HfZrON2 (I4mm) (at 300 K) was studied in r2SCAN meta-GGA, where its lattice thermal conductivity along the a axis within a single 100 nm grain equals 11 W/m·K, its lattice thermal conductivity along the b axis within a single 100 nm grain equals 11 W/m·K and its phonon thermal conductivity in the c direction inside one 100 nm grain equals 7.6 W/m·K. Within r2SCAN+rVV10, silicon monoselenide (Cmc21, no. 36) is found to have a ρ of 3.64 g/cm^3, a decomposition energy (negative if stable) of 47 meV atom⁻¹ and a cohesive energy of 4.09 eV atom⁻¹. C6H6Cl6FeO9Ru2 (P-1) (at 1 GPa) was studied in TASK, where its largest local magnetic moment (spin contribution) equals 3.715 μ_B. MnAu8Al2 (P-1) was studied in r2SCAN meta-GGA, where its average QTAIM charge of Mn equals 1.09 e, its average QTAIM charge of Au equals -0.64 e and its average QTAIM charge of Al equals 2.02 e. Within r2SCAN + SOC, Ag3BiTe3 (silver bismuth telluride) (R-3, no. 148) is found to have a valence-band spin splitting Δv of 0.00 meV, an α (VB spin splitting) of 0.00 eV Å, a SOC-induced conduction-band spin splitting of 0.00 meV and a linear spin-splitting coefficient of the conduction band of 0.00 eV Å. Within r2SCAN+D3(BJ), an isolated sheet of Ag2HfCl6 (silver hafnium chloride) (P-31m, no. 162) (thickness of 4 layers) is found to have a surface electron affinity (EA) of 4.13 eV. GeSb4S7 (P-3m1, no. 164) was studied in r2SCAN+rVV10, where its formation energy from the elements equals -0.23 eV atom⁻¹. Within PET-MAD-S 1.6 (machine-learned potential), Pb5CdSe3Te3 (P3m1, no. 156) (-3% (11-20) biaxial strain) is found to have an energy relative to the unstrained structure of 11.21 meV atom⁻¹ and an average in-plane normal stress (+ tensile, − compressive) of -2.064 GPa. Within HSE06 + SOC, GaAs/AlAs on GaAs(110) is found to have a conduction band offset Ec(AlAs) − Ec(GaAs) of 0.082 eV, a valence band offset Ev(GaAs) − Ev(AlAs) of 0.583 eV, a calculated energy gap of GaAs of 1.304 eV and a calculated energy gap of AlAs of 1.969 eV. As measured, the interface of AlAs with GaAs has a valence band offset of 0.4 eV (in size, (110) face, GaAs grown on AlAs, approximate, XPS). As measured, the interface of GaAs with AlAs has a conduction band offset of 0.29 eV (AlAs's edge is the higher, 300 K). Within r2SCAN+rVV10, Cs6AgAu2Br3 (cesium silver gold bromide) (C2/m, no. 12) is found to have a mean atomic volume of 47.4 Å^3/atom. Within r2SCAN+rVV10, Pb6Se5S (C2/m) is found to have a lead 6s occupation number per atom of 1.9, an occupied Pb 6s band centre relative to the VBM of -7.57 eV, a lead 6p occupation number per atom of 1.6, a selenium 4p occupation number per atom of 4.6, an occupied Se 4p band centre relative to the VBM of -2.51 eV and a sulfur 3p occupation number per atom of 4.7. Within r2SCAN+rVV10, Ag2Al2Te3Se (C2) is found to have a band gap pressure coefficient of 57.1 meV/GPa, a calculated volume deformation potential of the band gap aV of -2.98 eV, a calculated dE_g^dir/d ln V of -2.98 eV and a bulk modulus (K) of 52.2 GPa.